According to DFT-r2SCAN, K5GaO4 (space group Pmmn) has a CBM effective mass of 0.46 mₑ.

At the DFT-r2SCAN level, Hf2ZrB6 (space group P6/mmm) (remark: metallic, and in good metals electrons carry most of the heat) shows a Wiedemann–Franz electronic thermal conductivity at 300 K of 140 W/mK, a Pugh's ductility index (B/G) of 1.01, a vl of 7.86 km s⁻¹, a transverse sound velocity of 5.13 km s⁻¹, an average speed of sound of 5.62 km s⁻¹, a T_Debye of 776 K and a minimum lattice thermal conductivity κ_min of 2.2 W/mK.

At the mBJ level, MgZn5S6 (space group C222) (-3% uniaxial deformation along [001]) shows a strong-absorption onset (α = 10 μm⁻¹) of 5.096 eV, a R(589 nm) of 13.59 %, an index of refraction at 589 nm of 2.167, a 589 nm extinction coefficient of 0.000, an index of refraction at 193 nm of 3.041 and a 193 nm extinction coefficient of 0.765.

At the DFT-r2SCAN level, SrYCuS3 (space group P21/m) (calculated at 300 K) shows a median mean free path of heat-carrying phonons of 27 nm, a median vg (heat carriers) of 2.5 km s⁻¹ and a median lifetime of heat-carrying phonons of 10 ps.

According to r2SCAN+rVV10, ZnBeTe2 (space group Pmn21) has a Be–Te nearest-neighbor distance of 2.44 Å and a Zn–Te nearest-neighbor distance of 2.61 Å.

According to HSEsol, Zr2SnC MAX phase (space group P63/mmc) has an E_f of -1.0 eV per atom.

At the DFT-r2SCAN level, Rh5CuAl4 (space group P4/mmm) shows a N(EF) of 0.29 per eV per atom.

At the r2SCAN+U level, the (100) surface of FeF3 (space group Pm-3m) (ending in half a plane of F over FeF2) shows a specific surface energy of 0.7 J m⁻².

At the DFT-r2SCAN level, NaCeMnS3 (space group Pnma) shows an E above hull of 34 meV/atom, a cohesive energy Ec of 4.59 eV per atom and a mass per unit volume of 3.81 g/cc.

At the DFT-HSE06 level, CuV2O6 (space group P-1) shows a lowest optical phonon frequency at Γ (imaginary shown as negative) of 95.62 1/cm.

At the DFT-r2SCAN level, CaMn3V4O12 (space group Im-3) shows a Mn–O nearest-neighbor distance of 1.95 Å, a V–O nearest-neighbor distance of 1.96 Å and a Ca–O nearest-neighbor distance of 2.62 Å.

At the DFT-r2SCAN level, an excess electron self-trapped as a small polaron in Hf3Ni4Bi4 (space group I-42m) (remark: no self-trapped carrier was found) shows a self-trapping energy of 0.00 eV.

At the DFT-r2SCAN level, half-Heusler HfPdSn shows a dimensionless Fröhlich coupling strength for electrons of 0.202, a polaron binding energy E_pol (electron) of 4.9 meV, a polaron effective mass m*p (electron) of 0.55 mₑ, a Fröhlich coupling constant α for holes of 0.234 and a hole polaron binding energy of 5.7 meV.

According to DFT-r2SCAN, SrMgO2 (space group P3121) has a mass per unit volume of 3.906 g/cc, an average nearest-neighbor distance of 2.070 Å, a cell length a of 5.693 Å, a cell length c of 6.540 Å and an avg. NN distance at the Mg site (4 neighbors) of 1.951 Å.

At the DFT-HSE06 level, Y vacancy in YZnAsO (space group P4/nmm) shows a (0/-) acceptor level above the valence band of 0.00 eV, a (0/-) acceptor level below the conduction band of 1.79 eV, a (-/2-) double acceptor level above the valence band of 0.03 eV, a (-/2-) double acceptor level below the conduction band of 1.76 eV, a (2-/3-) triple acceptor level above the valence band of 0.08 eV and a (2-/3-) triple acceptor level below the conduction band of 1.72 eV.

According to TM, MoSn2S4Se2 (space group C2/m) has an electronic density of states near the Fermi level (within about 0.2 eV) of 0.285 states/eV per atom, a spin polarisation in the vicinity of the Fermi level of 43.33 % and a largest on-site spin moment of 1.430 μ_B.